First-principles data

compound	symmetry	theory	density of states at the Fermi energy [per eV per atom]
Ca₇MgZn₂	I4/mmm, No. 139	r2SCAN	0.72
Cu₃V₄S₈	Cm, No. 8	r2SCAN	0.21
Nd5Fe2B6	R-3m	r2SCAN	0.41
Mg₃MoPt₁₂	P4/mmm, No. 123	r2SCAN	0.80